Computed values

Formula & Space group & Theory & ħω_p [eV] & vF,rms [×10⁵ m/s] & λ × ρ0 [×10⁻¹⁶ Ω m²] & Plasma frequency along the direction where it is lowest [eV] & Largest principal value of ωp [eV] & ρλ product along the best axis [×10⁻¹⁶ Ω m²] \\
\hline
tetragonal Hf2Pt2Au & P4/mbm, tetragonal & r2SCAN & 4.44 & 4.95 & 13.7 & 3.71 & 5.62 & 9.56 \\
tetragonal La2RhPt3Sn4 & P-4m2, tetragonal & r2SCAN & 3.71 & 4.56 & 16.9 & 1.79 & 4.37 & 12.3 \\
rhombohedral Ba2Mg16Al & R3m, rhombohedral & r2SCAN & 2.88 & 4.35 & 28.2 & 2.82 & 2.99 & 26.1 \\
monoclinic Cu3AsS & P21/m, monoclinic & r2SCAN & 4.00 & 4.82 & 15.8 & 2.52 & 5.59 & 8.65 \\